Computed values

Task: estimate the r²SCAN result for Ru5RhAl6 (Cmmm).
Answer: average net Bader charge per Ru atom -2.09 e, average net Bader charge per Rh atom -1.99 e and average net Bader charge per Al atom 2.07 e

Task: estimate the r2SCAN+rVV10 result for KNa2Ag2Br5 (C2/m).
Answer: average net Bader charge per K atom 0.82 e, average net Bader charge per Na atom 0.87 e, average net Bader charge per Ag atom 0.53 e and average net Bader charge per Br atom -0.72 e